[r2SCAN] monoclinic SrTaON2 [C2/m, no. 12]: energy above hull = 95 meV/atom, cohesive energy = 6.26 eV/atom, density = 6.52 g/cm³, formation energy with spin-orbit coupling = -1.818 eV/atom